formula	symmetry	functional	E_hull [meV per atom]	ρ [g/cm³]
monoclinic NiMgBaF₇	P2₁/c, No. 14	r2SCAN+U	26	4.66